silicon phosphide in P6₃/mmc / r2SCAN+rVV10 / crystal density: 2.39 g/cm^3 / cohesive energy (E_coh): 4.35 eV/atom; vs experiment: SiP (Cmc21): density = 2.4 g/cm³ (powder)
SnRhY in P-62m / r2SCAN+rVV10 / crystal density: 8.30 g/cm^3 / energy relative to competing phases: -68 meV atom⁻¹ / cohesive energy (E_coh): 5.52 eV/atom / DOS at the Fermi level: 0.58 per eV per atom
lithium dititanate in Imma, spin-restricted / r²SCAN / crystal density: 3.09 g/cm^3 / cohesive energy (E_coh): 5.89 eV/atom; vs experiment: Li2Ti2O5 (cubic): density = 3.5 g/cm³
europium orthosilicate in Cmcm / r²SCAN / crystal density: 6.34 g/cm^3 / cohesive energy (E_coh): 6.08 eV/atom / DOS at the Fermi level: 0.05 per eV per atom; vs experiment: Eu2SiO4 (monoclinic, P21/c): density = 6.67 g/cm³ (single crystal, 293 K)
barium nickel fluoride in Cmc2₁ / r2SCAN+U / crystal density: 5.16 g/cm^3 / energy relative to competing phases: 2 meV atom⁻¹
HgBaS₂ in R-3m / r2SCAN+rVV10 / crystal density: 4.37 g/cm^3 / energy relative to competing phases: 134 meV atom⁻¹ / cohesive energy (E_coh): 3.55 eV/atom; vs experiment: HgBaS2 (Pmc21): density = 5.92 g/cm³ (measured density)
Cd₃Br₂ in P-3m1 / r2SCAN+rVV10 / crystal density: 5.31 g/cm^3 / energy relative to competing phases: 207 meV atom⁻¹ / cohesive energy (E_coh): 1.80 eV/atom
CoSc₂Si₂ in C2/m / r²SCAN / crystal density: 4.24 g/cm^3 / cohesive energy (E_coh): 5.24 eV/atom / DOS at the Fermi level: 0.545 per eV per atom
HfMgTl₂Se₄ in C2/c / r2SCAN+rVV10 / crystal density: 7.52 g/cm^3 / energy relative to competing phases: 7 meV atom⁻¹ / cohesive energy (E_coh): 4.13 eV/atom
RbTaS3 in P63mc / r²SCAN / crystal density: 4.49 g/cm^3 / energy relative to competing phases: 23 meV atom⁻¹ / cohesive energy (E_coh): 4.83 eV/atom
Cu₄Cs₄S₅ in Cmmm / r²SCAN / crystal density: 4.49 g/cm^3 / cohesive energy (E_coh): 3.35 eV/atom / DOS at the Fermi level: 0.59 per eV per atom
PtKGe in P2₁3 / r²SCAN / crystal density: 6.62 g/cm^3 / cohesive energy (E_coh): 3.94 eV/atom / DOS at the Fermi level: 0.53 per eV per atom
MoTaBa₂O₆ in P4₂/mmc / r²SCAN / crystal density: 7.84 g/cm^3 / energy relative to competing phases: 22 meV atom⁻¹ / cohesive energy (E_coh): 6.44 eV/atom / DOS at the Fermi level: 0.12 per eV per atom
Rb₂Se₂ in P-62m / r2SCAN+rVV10 / crystal density: 3.58 g/cm^3 / energy relative to competing phases: 14 meV atom⁻¹ / cohesive energy (E_coh): 2.87 eV/atom
LaCsS₂ in P6₃/mmc / r2SCAN+rVV10 / crystal density: 4.30 g/cm^3 / energy relative to competing phases: 46 meV atom⁻¹ / cohesive energy (E_coh): 4.93 eV/atom
BeCo₃P₂ in P2₁2₁2₁ / r²SCAN / crystal density: 6.99 g/cm^3 / energy relative to competing phases: 105 meV atom⁻¹ / cohesive energy (E_coh): 4.47 eV/atom / DOS at the Fermi level: 0.17 per eV per atom